Calculated properties

## calcium gold silicide (CaAuSi) (space group No. 62)
r2SCAN results
ρλ along the worst axis: 27.3 ×10⁻¹⁶ Ω m²